DFT results

crystal  symmetry  case  theory  relative DMFT spectral weight of the magnetic ions at the poorer gap edge (taken as 0 for no gap or a gap set by a wide band) [%]
hexagonal Ca-Ni-Pd compound CaNiPd₄  No. 187  double counting: fixed, kelvin: 600  PBEsol+DMFT at 600 K with a fixed double counting  0.00
monoclinic Co₂NiSe₄  -  -  PBEsol+DMFT at 600 K with a fixed double counting  0.00